Computed values

At the DFT-PBE level, RuRh (space group #166) shows a unit cell volume (hexagonal axes, 6 atoms) of 83.67 Å³ and a volume per atom of 13.95 Å³.
According to DFT-PBE, zinc-blende gallium antimonide (space group #216) has a unit cell volume (8 atoms) of 240.1 Å³.
According to DFT-r2SCAN, SrFeOS (space group #24) has a unit cell volume (16 atoms) of 297.4 Å³.
At the PET-OMat-S (machine-learned potential) level, HfMoN2 (space group #187) shows a unit cell volume (Z = 1) of 50.49 Å³.
According to HSEsol, CsTbZnSe3 (space group Cmcm) has a unit cell volume of 710.2 Å³ and a number of formula units Z of 4.
According to DFT-r2SCAN, HgTe (space group I-43d) has a unit cell volume (Z = 12) of 823.4 Å³.
At the DFT-HSE06 level, Cu2InBTe2Se2 (space group #1) shows a unit cell volume (8 atoms) of 186.5 Å³.
At the DFT-r2SCAN level, TiSiC2 (space group #8) shows a unit cell volume of 655.0 Å³ and a number of atoms in the cell of 56.
According to Stillinger-Weber (force field), Cd3ZnS4 (space group #25) has a unit cell volume of 187.8 Å³ and a number of formula units Z of 1.
At the DFT-r2SCAN level, LiPd2Zn (space group #225) shows a unit cell volume of 214.2 Å³, a number of formula units Z of 4 and a volume per atom of 13.39 Å³.
According to DFT-PBE, Mg4SeTe3 (space group #121) has a unit cell volume of 527.3 Å³ and a number of formula units Z of 2.
According to DFT-r2SCAN, pyrite-type zinc disulfide has a unit cell volume (Z = 4) of 210.5 Å³.
According to DFT-r2SCAN, BaSrRuNbO6 (space group #216) has a unit cell volume (40 atoms) of 518.4 Å³.
According to r2SCAN+rVV10, NaLiMnI2Br2 (space group #5) has a unit cell volume of 436.7 Å³, a number of formula units Z of 2 and a volume per atom of 31.19 Å³.
According to DFT-PBEsol, Ga4P3N (space group #186) has a unit cell volume (16 atoms) of 281.3 Å³.
According to EAM (force field), MoSi2-type Au2Al (space group #139) has a unit cell volume of 104.2 Å³ and a number of atoms in the cell of 6.
At the DFT-r2SCAN level, BaRhPdGe2 (space group #22) shows a unit cell volume of 440.6 Å³, a number of atoms in the cell of 20 and a volume per atom of 22.03 Å³.
According to optB88-vdW, NaLa2NbO6 (space group #146) has a unit cell volume (hexagonal axes, Z = 3) of 430.2 Å³ and a volume per atom of 14.34 Å³.
At the DFT-r2SCAN level, double perovskite barium magnesium tungstate (space group #225) shows a unit cell volume (40 atoms) of 538.4 Å³.
At the DFT-r2SCAN level, HfSiS4 (space group #141) shows a unit cell volume (Z = 4) of 500.9 Å³.
According to DFT-r2SCAN, AuCu2InSn4 (space group P-3m1) has a unit cell volume of 176.4 Å³ and a number of formula units Z of 1.
At the MACE-MPA-0 (machine-learned potential) level, In3Na5O4 (space group I4/mmm) shows a unit cell volume (Z = 2) of 416.8 Å³.
According to PBE+U, CoZnTi2O6 (space group P1) has a unit cell volume of 106.3 Å³ and a number of atoms in the cell of 10.
At the DFT-HSE06 level, FrK2TaO4 (space group I-42m) shows a unit cell volume (Z = 2) of 359.4 Å³ and a volume per atom of 22.46 Å³.
According to DFT-r2SCAN, Hf12Re5Os4Ag5 (space group Cmmm) has a unit cell volume of 918.3 Å³ and a number of atoms in the cell of 52.
According to r2SCAN+rVV10, KZnAs (space group #194) has a unit cell volume (6 atoms) of 154.1 Å³.
According to PET-OMAD-S (machine-learned potential), Pb4HgTeSe4 (space group #87) has a unit cell volume (20 atoms) of 563.9 Å³ and a volume per atom of 28.20 Å³.
According to DFT-PBE, HgZnGaSb2 (space group #10) has a unit cell volume (5 atoms) of 133.5 Å³.
According to DFT-HSE06, Sc3Cu3SiGe2 (space group #189) has a unit cell volume of 144.6 Å³ and a number of atoms in the cell of 9.
According to r2SCAN+D3(BJ), GeS2 (space group Pa-3) has a unit cell volume (Z = 4) of 210.4 Å³.
According to MACE-MPA-0 (machine-learned potential), rock-salt nickel hydride has a unit cell volume (Z = 4) of 51.73 Å³ and a volume per atom of 6.466 Å³.
According to DFT-PBE, Ba2MnTeO6 (space group #225) has a unit cell volume (40 atoms) of 563.6 Å³ and a volume per atom of 14.09 Å³.